At the r2SCAN level, SrMgPH in R-3m shows a theoretical band gap Eg of 1.84 eV. According to HSE06, CsSrScF6 in Imma has a theoretical band gap Eg of 8.44 eV. According to HSE06, Mg3B2N4 in Ccce has a theoretical band gap Eg of 3.03 eV. According to HSE06, AlPS4 in P-42c has a theoretical band gap Eg of 3.73 eV. According to HSE06, ordered Cs1.5Rb0.5NaBi in P3m1 has a theoretical band gap Eg of 0.54 eV. According to HSE06, Ta4CoNi in Cmme (1 + 1 superlattice) has a theoretical band gap Eg of 0.00 eV. At the HISS level, the (100) face of SnHgS2 in P-1 (7.5 Å film) shows a theoretical band gap Eg of 0.00 eV. At the HSE06 level, Sr2CaI6 in C2/m shows a theoretical band gap Eg of 4.55 eV. According to r2SCAN, Sc5Ni2PtIn2 in P4/mbm has a theoretical band gap Eg of 0.00 eV. At the r2SCAN level, Y3Si in Pnma shows a theoretical band gap Eg of 0.00 eV. According to evGW0@r2SCAN, ordered Mg0.5Cd0.5S0.5Se0.5 in P3m1 (+1% biaxial strain in the (0001) plane) has a theoretical band gap Eg of 2.62 eV. At the HSE06 level, a randomly mixed alloy of Cu2CdSn0.333Ge0.667Se4 in I-42m shows a theoretical band gap Eg of 0.78 eV. At the r2SCAN+rVV10 level, K2NaSmCl6 in P21/c (remark: 4f levels left out) shows a theoretical band gap Eg of 5.78 eV. According to GW (G₀W₀@PBEsol), Na2MgHgF6 in R3 has a theoretical band gap Eg of 6.18 eV. At the HSE06 level, LiPbAuSe2 in P2/c shows a theoretical band gap Eg of 0.93 eV. According to HSE06, Sc5NbN6 in C2/m has a theoretical band gap Eg of 0.00 eV. According to HSE06, MgSb2Se4 in Cmc21 has a theoretical band gap Eg of 1.64 eV. According to LDA, CdSn2O2Cl2 in C2/m has a theoretical band gap Eg of 1.93 eV. According to r2SCAN, NbWMn4 in P-3m1 has a theoretical band gap Eg of 0.00 eV. According to HSE06, BaCaBiF7 in P21/c has a theoretical band gap Eg of 7.00 eV. At the HSE06 level, ScCrIr2Sb2 in Pmn21 shows a theoretical band gap Eg of 0.00 eV. According to HSE06, Ti8Ge16O47Te in P1 has a theoretical band gap Eg of 2.65 eV. At the r2SCAN level, Ru4CoPtAl6 in P4/mmm (-0.5% biaxial strain in the (001) plane) shows a theoretical band gap Eg of 0.00 eV. At the r2SCAN level, Ac2NOCl in P3m1 shows a theoretical band gap Eg of 2.09 eV.